Simulation summary

Formula	Space group	Functional	Unit cell volume (hexagonal axes) [Å³]	Number of atoms in the cell
rhombohedral Mg₄ZnS₅	R3m	DFT-LDA	648.6	30